Calculated properties

r²SCAN predicts that a hexagonal IrPd<sub>5</sub>(11-20) slab in P-6m2 (slab thickness = 6.8 Å) has an average nearest-neighbor distance of 2.628 Å, a distance between the top and bottom atomic planes of the slab of 5.508 Å and a shortest interatomic contact of 2.484 Å.